With HSE06+D3, we obtain for a sheet of SiP (silicon phosphide) (space group R-3m, rhombohedral) (1-layer slab) a surface electron affinity of 3.95 eV.

Calculations on FrAmF<sub>6</sub> (space group R-3, rhombohedral) with r2SCAN shifted to the HSE06 gap yield a refractive index at long wavelengths of 1.59, an electronic permittivity of 2.53, a refractive index at 589 nm of 1.61, a birefringence at long wavelengths of 0.018, a birefringence at 589 nm of 0.019 and a Abbe number of 41.

With r2SCAN+U+rVV10, we obtain for RbKFe<sub>2</sub>Cl<sub>8</sub> (space group C2/m, monoclinic) a quadrupole coupling size (K) of 2.58 MHz, a highest NQR line (K) of 1.32 MHz, a field gradient Vzz (Fe) of -1.85 ×10²¹ V/m² and a field gradient's asymmetry (Fe) of 0.60.

With HSE, we obtain for a W-on-La antisite in beta-La<sub>2</sub>WO<sub>6</sub> (space group P2<sub>1</sub>2<sub>1</sub>2<sub>1</sub>, orthorhombic) (4a position with (x, y, z) = (0.07, 0.08, 0.92)) a transition level above valence band (+3/0) of 3.41 eV, a transition level below conduction band (+3/0) of 1.33 eV, a transition level above valence band (-2/-3) of 4.10 eV and a transition level below conduction band (-2/-3) of 0.65 eV.